At the PET-MAD-S 1.6 (machine-learned potential) level, PbSnSeTe [No. 123] shows a conventional cell volume of 125.7 Å³ and a number of formula units Z of 1.
According to DFT (PBEsol), HfWFe2 [No. 123] has a conventional cell volume (Z = 1) of 56.02 Å³.
According to PET-OMat-S (machine-learned potential), MoCo2B4 [No. 71] has a conventional cell volume (Z = 2) of 115.3 Å³.
According to PET-OMat-S (machine-learned potential), NaVP2S7 [No. 5] has a conventional cell volume (Z = 2) of 581.5 Å³.
According to WC, Tl2PtBr5Cl [No. 107] has a conventional cell volume of 494.1 Å³ and a number of formula units Z of 2.
At the DFT (r2SCAN) level, Sr4MgFe3O12 [No. 229] shows a conventional cell volume of 450.4 Å³, a number of formula units Z of 2 and a volume per atom of 11.26 Å³.
According to DFT (r2SCAN), Rb2CoVCl6 [No. 58] has a conventional cell volume (Z = 2) of 504.6 Å³ and a volume per atom of 25.23 Å³.
At the MS1 level, Sr2CN2O [No. 166] shows a conventional cell volume (hexagonal axes) of 310.2 Å³ and a number of formula units Z of 3.
At the DFT (r2SCAN) level, Ba3Bi4O12 [No. 229] shows a conventional cell volume (38 atoms) of 626.6 Å³.
According to DFT (PBEsol), In3Al2PSb4 [No. 160] has a conventional cell volume (hexagonal axes) of 912.9 Å³, a number of atoms in the cell of 30 and a volume per atom of 30.43 Å³.
According to r²SCAN+rVV10, Eu2SeI2 [No. 166] has a conventional cell volume (hexagonal axes, 15 atoms) of 546.6 Å³.
At the DFT (PBEsol) level, LaPtInSn2 [No. 129] shows a conventional cell volume (Z = 2) of 249.0 Å³.
At the DFT (PBE) level, Bi7O5F11 [No. 5] shows a conventional cell volume of 719.9 Å³ and a number of formula units Z of 2.
At the r²SCAN+rVV10 level, K2PdAs2 [No. 63] shows a conventional cell volume (20 atoms) of 523.0 Å³ and a volume per atom of 26.15 Å³.
At the DFT (PBEsol) level, ordered Sn0.25Ge0.75 [No. 160] shows a conventional cell volume (hexagonal axes, 12 atoms) of 309.2 Å³.
At the DFT (r2SCAN) level, Dy2PbN [No. 194] shows a conventional cell volume (8 atoms) of 168.4 Å³.